DFT results

ordered Cd₀.₅Zn₀.₅S (No. 31)
functional: HSE06
computed lowest direct bandgap: 2.58 eV
computed energy gap including spin-orbit interaction: 2.58 eV

Al1 Fe2 Ge1 (No. 123)
functional: r2SCAN
imaginary part of the dielectric constant due to interband transitions at 0.5 eV: 26
imaginary part of the dielectric constant due to interband transitions at 0.75 eV: 23
imaginary part of the dielectric constant due to interband transitions at 1 eV: 21
imaginary part of the dielectric constant due to interband transitions at 1.25 eV: 20
imaginary part of the dielectric constant due to interband transitions at 1.5 eV: 21
imaginary part of the dielectric constant due to interband transitions at 2 eV: 16

Ge1 La1 O6 Sb1 (No. 149)
functional: r2SCAN
root-mean-square displacement of La along one axis at 298 K: 0.078 Å
root-mean-square displacement of Ge along one axis at 298 K: 0.064 Å
root-mean-square displacement of Sb along one axis at 298 K: 0.061 Å
root-mean-square displacement of O along one axis at 298 K: 0.083 Å

tetracalcium aluminoferrite (No. 62)
functional: HSE06
computed band-gap energy: 3.62 eV

CsAgB2Cl8 (P-3)
functional: r²SCAN+rVV10
mean Bader atomic volume of cesium: 34.7 Å³
mean Bader atomic volume of silver: 19.8 Å³
mean Bader atomic volume of boron: 2.5 Å³
mean Bader atomic volume of chlorine: 28.2 Å³

PdGeS3 (C2/m)
functional: r²SCAN+rVV10
rms displacement of Pd along the a axis at 298 K: 0.120 Å
rms displacement of Pd along the b axis at 298 K: 0.085 Å
rms thermal displacement of Pd atoms parallel to c at 298 K: 0.112 Å
rms displacement of Ge along the a axis at 298 K: 0.129 Å
rms displacement of Ge along the b axis at 298 K: 0.085 Å
rms thermal displacement of Ge atoms parallel to c at 298 K: 0.113 Å

Ca2GeS4 (Pnma)
functional: r²SCAN+rVV10
rms displacement of S along the a axis at 298 K: 0.118 Å
rms displacement of S along the b axis at 298 K: 0.116 Å
rms thermal displacement of S atoms parallel to c at 298 K: 0.104 Å

Co6 Fe1 Pt1 (No. 12)
functional: r2SCAN
relative change in magnetic moment per unit volumetric strain, (dM/M)/(dV/V): 0.47
bulk modulus −V(∂P/∂V): 200 GPa

ordered Mg₀.₂₅Hg₀.₅Cd₀.₂₅Te (No. 121)
functional: r²SCAN+rVV10
rms thermal displacement of Te atoms parallel to c at 298 K: 0.140 Å
r.m.s. amplitude of thermal vibration of Te transverse to the c-axis at T = 298 K: 0.146 Å

La1 Te8 Tl4 Y3 (No. 166)
functional: r²SCAN+rVV10
E_hull: 5 meV atom⁻¹
cohesion energy: 4.18 eV per atom
crystallographic density Dx: 6.67 g/cm^3
E_form (SOC): -1.219 eV per atom

ordered CdGe₀.₅Si₀.₅P₂ (No. 82)
functional: r2SCAN
average on-site force constant of Cd: 96 N/m
average on-site force constant of Ge: 206 N/m
average on-site force constant of Si: 234 N/m
average on-site force constant of P: 184 N/m

C1 Ge7 Si6 (No. 160), at 4 gigapascals
functional: r2SCAN
computed band-gap energy: 0.00 eV

MoN2 (P-6m2), (10-12) surface, ending in MoN over N
functional: r2SCAN
work function: 4.12 eV

amorphous (HfO₂)₀.₆₉₈(ZrO₂)₀.₂₆(Al₂O₃)₀.₀₄₂
functional: r²SCAN+rVV10
remark: a learned potential made the glass
mass density ρm: 8.15 g/cm^3

Ca2NCl (R-3m)
functional: r2SCAN
cell volume per atom: 18.9 Å^3/atom

Ga1 Ir1 Ru1 V1 (No. 216), recoil-free γ-ray resonance absorption by iridium-193
functional: r2SCAN
Ir Mössbauer isomer shift with respect to iridium metal: 0.03 mm/s
QS(Ir): 0.00 mm/s

Be1 Cd3 S4 (No. 121), at the lattice parameters of BeCd₃Se₄
functional: PBEsol
wavenumber of the lowest-lying optical phonon at the Brillouin zone centre (negative if imaginary): 65.93 cm^-1

(101̄1)-oriented Al1 Bi1 Cd1 Te1 surface (No. 160), Te termination above Al and, on the other side, Cd termination above Bi
functional: r²SCAN+rVV10
avg. surface energy γs: 0.63 J/m^2
average isotropic surface stress (positive = tensile): 0.3 N/m

ordered Ga₀.₇₅Al₀.₂₅As₀.₅Sb₀.₅ (No. 35), neutral Al(As), relative to the pure elements, supercell of 32 atoms
functional: PET-OMat-S (machine-learned potential)
defect formation enthalpy ΔHf: 1.97 eV

Ba2WMoO8 (I-4)
functional: r2SCAN
shortest Mo–O distance: 1.77 Å
shortest W–O distance: 1.78 Å
shortest Ba–O distance: 2.74 Å

Al8 Fe4 Tb1 (No. 139)
functional: r2SCAN
DOS at EF: 0.48 per eV per atom

Se6 Te1 Zn7 (No. 44)
functional: HSE06
computed band-gap energy: 1.86 eV

Zn7 Zr1 (No. 123)
functional: r2SCAN
shear modulus: 36.0 GPa
Young's modulus E: 96.5 GPa
Poisson's ratio (μ): 0.34
crystallographic density Dx: 7.50 g/cm^3
bulk modulus −V(∂P/∂V): 99.5 GPa
universal anisotropic index: 0.70

B2 Hf3 Ir5 (No. 127)
functional: r²SCAN + SOC
remark: The undoped crystal's own electrons and holes change the coefficient by 10 μV/K or more up to 10²¹ per cm³ at 300 K, up to 10²¹ at 600 K and up to 10²¹ at 900 K, and the second set's often at heavier doping and lower temperature too. Those values, of which some even have their sign reversed, hang on the overlap, and on giving electrons and holes the same relaxation time. r2SCAN can close a real gap. HSE06 gives these bands no gap
undoped conductivity σ divided by scattering time τ at 300 K: 470 ×10¹⁸ per Ω m s
undoped conductivity σ divided by scattering time τ at 600 K: 470 ×10¹⁸ per Ω m s
undoped conductivity σ divided by scattering time τ at 900 K: 470 ×10¹⁸ per Ω m s